First-principles data

Within PET-OMat-S (machine-learned potential), MgCdB4C4 [P2/m] is found to have a unit cell volume of 102.8 Å³, a number of atoms in the cell of 10 and a volume per atom of 10.28 Å³.
Within r2SCAN+rVV10, KPb2Br5 [I4/mcm] is found to have a cell volume V of 985.6 Å³ and a number of formula units Z of 4.
LaAu2ZnAl [I-4m2] was studied in r²SCAN, where its volume of the conventional unit cell (10 atoms) equals 209.9 Å³.
Within r²SCAN, ThNF [F-43m] is found to have a volume of the unit cell (12 atoms) of 184.1 Å³.
Within MACE-MPA-0 (machine-learned potential), Sn2Cd3Se4Te [Imm2] is found to have a volume of the conventional unit cell (20 atoms) of 694.9 Å³.
Within rev-vdW-DF2, MgGeO2 [P4/nmm] is found to have a unit-cell volume of 123.4 Å³, a number of atoms in the cell of 8 and a volume per atom of 15.43 Å³.
InGa2AlSb4 [P-42m] was studied in GGA-PBEsol, where its unit cell volume (8 atoms) equals 241.0 Å³ and its volume per atom equals 30.12 Å³.
Li2CdSnS4 [Pmn21] was studied in GGA-PBE, where its unit-cell volume (16 atoms) equals 374.2 Å³.
Within r²SCAN, MgBeSe2 [I-42d] is found to have a unit cell volume (16 atoms) of 341.4 Å³.
In3AlGaSbAs4 [Cm] was studied in MACE-MPA-0+D3(BJ) (machine-learned potential), where its unit-cell volume equals 543.6 Å³ and its number of formula units Z equals 2.
Within mBEEF, Ca4SeTe3 [Cmmm] is found to have a unit-cell volume of 509.4 Å³ and a number of formula units Z of 2.
Within MACE-MPA-0 (machine-learned potential), SnF2 [P42/mnm] is found to have a unit-cell volume of 120.3 Å³ and a number of atoms in the cell of 6.
Ra2GeO4 [I4/mmm] was studied in r2SCAN+D3(BJ), where its volume of the conventional unit cell (Z = 2) equals 220.8 Å³.
Within r²SCAN, scheelite-type CaMoO4 [I41/a] is found to have a unit cell volume (24 atoms) of 310.8 Å³.
Within r2SCAN+U, CuV2(NH3)2O6 [P2/c] is found to have a unit-cell volume of 347.5 Å³ and a number of formula units Z of 2.
Within r2SCAN+rVV10, Sc5W2C7 [Cmmm] is found to have a unit cell volume of 349.2 Å³ and a number of atoms in the cell of 28.